According to r2SCAN meta-GGA, RbAlF3 in Fm-3m has a net moment per formula unit of 0.00 μB.
According to r2SCAN+rVV10, NiVO3 in Pnma has a net moment per formula unit of 0.00 μB.
At the r2SCAN meta-GGA level, Ni4PdPt in C2/m shows a net moment per formula unit of 3.93 μB.
At the HSE06 hybrid DFT level, Zn4Fe4Rh3TiO16 in No. 15 shows a net moment per formula unit of 1.00 μB.
According to HSE06 hybrid DFT, VMoF6 in No. 123 (remark: other calculations of this phase find no net moment) has a net moment per formula unit of 5.00 μB.
According to r2SCAN+rVV10, Ag2Hg3S4 in No. 2 has a net moment per formula unit of 0.00 μB.
According to r2SCAN meta-GGA, ZnTiN2 in No. 115 has a net moment per formula unit of 0.00 μB.
According to r2SCAN+rVV10, Lu(IO3)(SO4) in No. 2 has a net moment per formula unit of 0.00 μB.